Computed values

Within r²SCAN, barium yttrium technetium oxide (Ba3Y2TcO9) in P-3m1 is found to have a mean Bader effective charge QB of Ba of 1.59 e, a mean Bader effective charge QB of Y of 2.17 e, a mean Bader effective charge QB of Tc of 2.57 e and a mean Bader effective charge QB of O of -1.30 e. A Ni atom occupying a Sn lattice site in zinc tin oxide (Zn2SnO4) in Cmmm (in the growth environment that most promotes this defect) was studied in r²SCAN with HSE06 band edges (remark: further charges may be stable), where its charge-state 0 formation energy (EF at the VB maximum) equals 1.91 eV, its charge-state -1 formation energy (EF at the VB maximum) equals 3.22 eV and its charge-state -2 formation energy (EF at the VB maximum) equals 5.49 eV. A Te-on-N antisite in Li8N2Te in I41md (in the growth environment that most promotes this defect) was studied in r²SCAN with HSE06 band edges (remark: further charges may be stable), where its charge-state +1 formation energy (EF at the VB maximum) equals 0.57 eV and its charge-state 0 formation energy (EF at the VB maximum) equals 3.93 eV. Within a learned potential, on a structure that the potential relaxed and DFT didn't, the Ba-Tb-Rh-Ir compound BaTb2Rh3Ir3 in P-3m1 is found to have a volume after relaxation with a machine-learning interatomic potential instead of DFT of 18.30 Å³ per atom, a formation energy from a machine-learning potential on its own relaxed structure without DFT relaxation of -0.562 eV per atom and a MLIP energy above competing phases (MLIP-relaxed structure, no DFT relaxation) of 16 meV atom⁻¹. HgBe3STe3 in Amm2 was studied in AM05 (remark: doubtful: it includes the strain energy of another functional's geometry), where its formation energy from the elements equals -0.33 eV per atom. TiMoGa in I4/mmm was studied in r²SCAN, where its number of electrons in occupied 3d states per Ti atom equals 2.8, its DOS-weighted average of E − EF over occupied Ti 3d states equals -1.37 eV, its number of electrons in occupied 4d states per Mo atom equals 5.3, its DOS-weighted average of E − EF over occupied Mo 4d states equals -2.60 eV, its number of electrons in occupied 4s states per Ga atom equals 1.2 and its DOS-weighted average of E − EF over occupied Ga 4s states equals -6.82 eV. Within r²SCAN+D4, mercury phosphide (HgP2) in P-3m1 is found to have a G-modulus of 16 GPa and an E of 42 GPa. Within PBEsol, the Ca-Hf-Ir-Al compound CaHfIrAl in F-43m is found to have a K0 of 133 GPa. Within r²SCAN shifted to the HSE06 gap, Li4AlNbO6 in C2 is found to have a zero-frequency electronic refractive index of 1.91, a clamped-ion dielectric permittivity ε(∞) of 3.65, a refractive index n (λ = 589 nm) of 1.95, a birefringence in the long-wavelength limit of 0.077, a birefringence (λ = 589 nm) of 0.083 and an Abbe number Vd of 36. A native Cu interstitial in tetragonal Cu2S was studied in DD-RSH-CAM, where its (0/+1) defect level above the top of the valence band equals 1.75 eV and its (0/+1) defect level below the bottom of the conduction band equals 0.02 eV. cesium uranium oxide (Cs2U2O7) in C2/m was studied in r²SCAN + spin-orbit coupling (remark: The undoped crystal's own electrons and holes change the coefficient by 10 μV/K or more up to 10¹⁸ per cm³ at 900 K, and the second set's often at heavier doping and lower temperature too. Those values hang on the gap, and on giving electrons and holes the same relaxation time. r2SCAN usually makes a gap too narrow. HSE06 gives these bands a gap of 2.96 eV), where its intrinsic carrier density at 900 K equals 9.7e+16 cm⁻³. Within r²SCAN, against HSE06's band edges, interstitial Al in Bi10Mo3O24 in C2 is found to have a distance of the deepest charge transition level from the closer band edge of 1.41 eV.